Calculated properties

crystal; symmetry; method; result
Ta6FeAl; Pm-3, cubic; r2SCAN meta-GGA; "states at the Fermi level per eV per atom of its element (Ta 5d) 0.73; states at the Fermi level per eV per atom of its element (Fe 3d) 0.44; states at the Fermi level per eV per atom of its element (Al 3p) 0.19"
Y2Mo3Ge4; Pnma, orthorhombic; r2SCAN meta-GGA; "states at the Fermi level per eV per atom of its element (Y 4d) 0.23; states at the Fermi level per eV per atom of its element (Mo 4d) 0.60; states at the Fermi level per eV per atom of its element (Ge 4s) 0.007; states at the Fermi level per eV per atom of its element (Ge 4p) 0.071"
CuMnFeTe4; P4122; r2SCAN meta-GGA; "states at the Fermi level per eV per atom of its element (Cu 3d) 0.19; states at the Fermi level per eV per atom of its element (Mn 3d) 0.25; states at the Fermi level per eV per atom of its element (Fe 3d) 0.50; states at the Fermi level per eV per atom of its element (Te 5s) 0.013; states at the Fermi level per eV per atom of its element (Te 5p) 0.49"
CeFe2Ge2; I4/mmm, tetragonal; r2SCAN meta-GGA; "states at the Fermi level per eV per atom of its element (Ce 5d) 0.28; states at the Fermi level per eV per atom of its element (Ce 4f) 0.72; states at the Fermi level per eV per atom of its element (Fe 3d) 0.36; states at the Fermi level per eV per atom of its element (Ge 4s) 0.004; states at the Fermi level per eV per atom of its element (Ge 4p) 0.088"
Y4NiZn; F-43m, cubic; r2SCAN meta-GGA; "states at the Fermi level per eV per atom of its element (Y 4d) 0.85; states at the Fermi level per eV per atom of its element (Ni 3d) 0.29; states at the Fermi level per eV per atom of its element (Zn 3d) 0.013"
MgAu4Bi5; C2/m; r2SCAN+rVV10; "states at the Fermi level per eV per atom of its element (Au 5d) 0.059; states at the Fermi level per eV per atom of its element (Bi 6s) 0.018; states at the Fermi level per eV per atom of its element (Bi 6p) 0.44"
Ba2NiP2; C2/m, monoclinic; r2SCAN+rVV10; "states at the Fermi level per eV per atom of its element (Ba 5d) 0.25; states at the Fermi level per eV per atom of its element (Ni 3d) 1.24; states at the Fermi level per eV per atom of its element (P 3p) 0.48"
Ca4RhGa; C2/c, monoclinic; r2SCAN meta-GGA; "states at the Fermi level per eV per atom of its element (Ca 3d) 0.24; states at the Fermi level per eV per atom of its element (Rh 4d) 0.14; states at the Fermi level per eV per atom of its element (Ga 4s) 0.018; states at the Fermi level per eV per atom of its element (Ga 4p) 0.56"
Sc4Rh7Sb6; Im-3m; r2SCAN meta-GGA; "states at the Fermi level per eV per atom of its element (Sc 3d) 0.59; states at the Fermi level per eV per atom of its element (Rh 4d) 0.61; states at the Fermi level per eV per atom of its element (Sb 5s) 0.052; states at the Fermi level per eV per atom of its element (Sb 5p) 0.23"
ScZrPt6; P4/mmm, tetragonal; r2SCAN meta-GGA; "states at the Fermi level per eV per atom of its element (Sc 3d) 0.091; states at the Fermi level per eV per atom of its element (Zr 4d) 0.096; states at the Fermi level per eV per atom of its element (Pt 5d) 0.45"
V5WMn4; P4/mmm, tetragonal; r2SCAN meta-GGA; "states at the Fermi level per eV per atom of its element (V 3d) 0.45; states at the Fermi level per eV per atom of its element (W 5d) 0.25; states at the Fermi level per eV per atom of its element (Mn 3d) 0.28"
VCrRh6; P-6m2, hexagonal; r2SCAN meta-GGA; "states at the Fermi level per eV per atom of its element (V 3d) 0.54; states at the Fermi level per eV per atom of its element (Cr 3d) 1.02; states at the Fermi level per eV per atom of its element (Rh 4d) 0.71"
La3Rh2CuIn3; P-62m, hexagonal; r2SCAN meta-GGA; "states at the Fermi level per eV per atom of its element (La 5d) 0.67; states at the Fermi level per eV per atom of its element (La 4f) 0.099; states at the Fermi level per eV per atom of its element (Rh 4d) 0.39; states at the Fermi level per eV per atom of its element (Cu 3d) 0.099; states at the Fermi level per eV per atom of its element (In 5s) 0.036; states at the Fermi level per eV per atom of its element (In 5p) 0.65"
Y4SiS3; Pm-3m, cubic; r2SCAN meta-GGA; "states at the Fermi level per eV per atom of its element (Y 4d) 0.49; states at the Fermi level per eV per atom of its element (Si 3p) 0.14; states at the Fermi level per eV per atom of its element (S 3p) 0.060"
Ca3Mg2Cu4; C2/m, monoclinic; r2SCAN meta-GGA; "states at the Fermi level per eV per atom of its element (Ca 3d) 0.50; states at the Fermi level per eV per atom of its element (Cu 3d) 0.057"
HfPdPtAu; I-4m2, tetragonal; r2SCAN meta-GGA; "states at the Fermi level per eV per atom of its element (Hf 5d) 0.50; states at the Fermi level per eV per atom of its element (Pd 4d) 0.085; states at the Fermi level per eV per atom of its element (Pt 5d) 0.10; states at the Fermi level per eV per atom of its element (Au 5d) 0.068"